Simulation summary

[r2SCAN+rVV10] Cs3In2Cl6 (space group I4/mmm): formation energy = -1.82 eV per atom
[DFT-r2SCAN] Sc2RuIr (space group Fm-3m), (331) surface plane: WF = 3.78 eV